Simulation summary

We ran LDA on ordered Sc₀.₅In₀.₅N (space group P3m1) and found that its computed band gap is 1.66 eV. When MnHfIn₂Si₂ (space group P3̄m1) is calculated with LDA, the computed band gap is 0.00 eV. We ran r²SCAN+D4 on 1T'''-molybdenum disulfide and found that its computed band gap is 0.50 eV. When Ba3FeRhO7 (space group I4mm) is calculated with r2SCAN, the computed band gap is 0.00 eV. When Sn₃In (space group I4/mmm) is calculated with LDA, the computed band gap is 0.00 eV. Experimentally, AlP (F-43m) has a band gap of 2.43 eV. We ran HSE06@PBE on cubic aluminum phosphide and found that its computed band gap is 2.31 eV. When BiAgSeBr₂ (space group Pnma) is calculated with HSE06+D3, the computed band gap is 2.02 eV. When Ba₆B₁₄O₂₇ (space group C2) is calculated with r2SCAN, the computed band gap is 5.23 eV.